Formula & Space group & Case & Theory & Remark & Result \\
\hline
Sc₆CrBi₂ & P6̄2m & - & r²SCAN + SOC & - & spin magnetization 0.05 T \\
Cs₂TlGa₃F₁₂ & R3̄m & - & r²SCAN shifted to the HSE06 gap & - & direct absorption edge (α = 1 μm⁻¹) 6.24 eV; computed absorption threshold measured from the band-gap energy 0.08 eV; direct absorption edge (α = 10 μm⁻¹) 6.40 eV; direct contribution to the absorption coefficient at 589 nm 0.00 per μm; ideal solar cell efficiency for a 0.5 μm thick absorber with direct absorption only 0.0 % \\
RbNa₂TmF₆ & R3 & - & r²SCAN & - & atomic volume 16.1 Å^3/atom \\
NbS₂ & R3m & ultrathin sheet, 4 layers thick & vdW-DF2 & - & electronic DOS in a window of about ±0.2 eV centered on the Fermi energy 0.840 states/eV per atom \\
RaTi(PO₄)₂ & C2/m & - & r²SCAN & - & enthalpy of formation -2.96 eV per atom \\
Pd₃Pt₂Al & Cmmm & - & r²SCAN & - & average net Bader charge per Pd atom -0.25 e; average net Bader charge per Pt atom -0.65 e; average net Bader charge per Al atom 2.03 e \\
C₂H₃O₇PU & P2₁/c & - & r²SCAN+rVV10 & - & uranium electric field gradient (Vzz) 92.1 ×10²¹ V/m²; EFG asymmetry (U) 0.10; phosphorus electric field gradient (Vzz) 3.15 ×10²¹ V/m²; EFG asymmetry (P) 0.63 \\
Ca₂OsInO₆ & P2₁/c & - & MS-B86bl & not the ground state & computed largest spacing between adjacent energy levels near the Fermi level 0.437 eV; computed HOMO-LUMO gap 0.437 eV \\
P4/nmm CaHBr(001) on P42/nmc ZrO2(100) & - & - & r²SCAN+rVV10 & - & separation work 0.322 J/m^2; smallest cross-interface atomic separation 3.22 Å; interface dipole -0.149 eV \\
Ag₂SiS₃ & Cc & - & r²SCAN+D3(BJ)-ATM & - & mean electronic dielectric constant ε∞ 6.228; long-wavelength refractive index n∞ averaged over polarisation directions 2.496 \\
RbAcPd₆O₈ & Pm3̄ & - & HSE06 & - & computed band-gap energy 0.36 eV \\
Zr₂AuZn & P4/mmm & - & r²SCAN & - & magnitude of e²qQ/h at the Zn site 7.67 MHz; highest pure quadrupole resonance frequency of zinc 2.30 MHz \\